Computed values

Formula	Symmetry	Theory	Remark	Result
Sc3OsC4	C2/m	r2SCAN+SOC	The undoped crystal's own electrons and holes change the coefficient by 10 μV/K or more up to 10²¹ per cm³ at 300 K, up to 10²¹ at 600 K and up to 10²¹ at 900 K, and the second set's often at heavier doping and lower temperature too. Those values hang on the overlap, and on giving electrons and holes the same relaxation time. r2SCAN can close a real gap. HSE06 gives these bands no gap	Seebeck coefficient S of the undoped material at 300 K along the principal axis of lowest conductivity 30 uV/K; Seebeck coefficient S of the undoped material at 600 K along the principal axis of lowest conductivity 37 uV/K; Seebeck coefficient S of the undoped material at 900 K along the principal axis of lowest conductivity 37 uV/K
hexagonal Na3Bi	P6_3/mmc, No. 194	HSE06+SOC	-	a-axis Seebeck coefficient α_a (undoped, T = 300 K) -20 uV/K; a-axis Seebeck coefficient α_a (undoped, T = 600 K) -28 uV/K; a-axis Seebeck coefficient α_a (undoped, T = 900 K) -31 uV/K; intrinsic c-axis thermopower at 600 K -99 uV/K; intrinsic c-axis thermopower at 900 K -100 uV/K
indium gallium aluminum antimonide InGaAlSb3	Imm2, No. 44	HSE06+SOC	-	intrinsic Seebeck coefficient at 600 K -399 uV/K; intrinsic Seebeck coefficient at 900 K -274 uV/K
Ag2SnTe2Se	Cmc21	r2SCAN+SOC	The undoped crystal's own electrons and holes change the coefficient by 10 μV/K or more up to 10¹⁹ per cm³ at 300 K, up to 10²⁰ at 600 K and up to 10²⁰ at 900 K, and the second set's often at heavier doping and lower temperature too. Those values, of which some even have their sign reversed, hang on the gap, and on giving electrons and holes the same relaxation time. r2SCAN usually makes a gap too narrow. HSE06 gives these bands a gap of 0.37 eV	a-axis Seebeck coefficient α_a (undoped, T = 300 K) -200 uV/K; a-axis Seebeck coefficient α_a (undoped, T = 600 K) -152 uV/K; a-axis Seebeck coefficient α_a (undoped, T = 900 K) -158 uV/K; Seebeck tensor component S_bb at 300 K without doping -117 uV/K; Seebeck tensor component S_bb at 600 K without doping -83 uV/K; Seebeck tensor component S_bb at 900 K without doping -70 uV/K
potassium silver phosphide K2AgP	Cmcm, No. 63	r2SCAN+SOC	The undoped crystal's own electrons and holes change the coefficient by 10 μV/K or more up to 10¹⁸ per cm³ at 900 K, and the second set's often at heavier doping and lower temperature too. Those values hang on the gap, and on giving electrons and holes the same relaxation time. r2SCAN usually makes a gap too narrow. HSE06 gives these bands a gap of 1.83 eV	intrinsic Seebeck coefficient at 900 K -707 uV/K
KMgSb	P4/nmm	HSE06+SOC	-	intrinsic Seebeck coefficient at 900 K -417 uV/K
neodymium zinc germanide Nd2Zn6Ge3	P-62m, No. 189	r2SCAN+SOC	The undoped crystal's own electrons and holes change the coefficient by 10 μV/K or more up to 10²⁰ per cm³ at 300 K, up to 10²¹ at 600 K and up to 10²¹ at 900 K, and the second set's often at heavier doping and lower temperature too. Those values, of which some even have their sign reversed, hang on the overlap, and on giving electrons and holes the same relaxation time. r2SCAN can close a real gap	a-axis Seebeck coefficient α_a (undoped, T = 300 K) -18 uV/K; a-axis Seebeck coefficient α_a (undoped, T = 600 K) -17 uV/K; a-axis Seebeck coefficient α_a (undoped, T = 900 K) -5 uV/K; intrinsic c-axis thermopower at 300 K -16 uV/K; intrinsic c-axis thermopower at 600 K -16 uV/K; intrinsic c-axis thermopower at 900 K -14 uV/K
titanium cobalt arsenide TiCoAs	Pnma, No. 62	r2SCAN+SOC	The undoped crystal's own electrons and holes change the coefficient by 10 μV/K or more up to 10²¹ per cm³ at 300 K, up to 10²¹ at 600 K and up to 10²¹ at 900 K, and the second set's often at heavier doping and lower temperature too. Those values, of which some even have their sign reversed, hang on the overlap, and on giving electrons and holes the same relaxation time. r2SCAN can close a real gap. HSE06 gives these bands no gap	intrinsic Seebeck coefficient at 300 K -4 uV/K; intrinsic Seebeck coefficient at 600 K -11 uV/K; intrinsic Seebeck coefficient at 900 K -8 uV/K
LaAsS	Pnma, No. 62	r2SCAN+SOC	The undoped crystal's own electrons and holes change the coefficient by 10 μV/K or more up to 10¹⁸ per cm³ at 300 K, up to 10¹⁹ at 600 K and up to 10²⁰ at 900 K, and the second set's often at heavier doping and lower temperature too. Those values, of which some even have their sign reversed, hang on the gap, and on giving electrons and holes the same relaxation time. r2SCAN usually makes a gap too narrow. HSE06 gives these bands a gap of 0.10 eV	intrinsic Seebeck coefficient at 300 K -25 uV/K; intrinsic Seebeck coefficient at 600 K -38 uV/K; intrinsic Seebeck coefficient at 900 K -54 uV/K
Ge7Si25	P1	HSE06+SOC	-	intrinsic Seebeck coefficient along the direction of highest electrical conductivity at 600 K -135 uV/K; intrinsic Seebeck coefficient along the direction of highest electrical conductivity at 900 K -46 uV/K; intrinsic Seebeck coefficient along the second most conductive axis at 600 K -120 uV/K; intrinsic Seebeck coefficient along the second most conductive axis at 900 K -40 uV/K; Seebeck coefficient S of the undoped material at 600 K along the principal axis of lowest conductivity -68 uV/K; Seebeck coefficient S of the undoped material at 900 K along the principal axis of lowest conductivity -26 uV/K
β-ZrNI	-	HSE06+SOC	-	intrinsic Seebeck coefficient at 600 K 138 uV/K; intrinsic Seebeck coefficient at 900 K 62 uV/K
CdZnTe2	P-4m2	HSE06+SOC	-	intrinsic Seebeck coefficient at 900 K -547 uV/K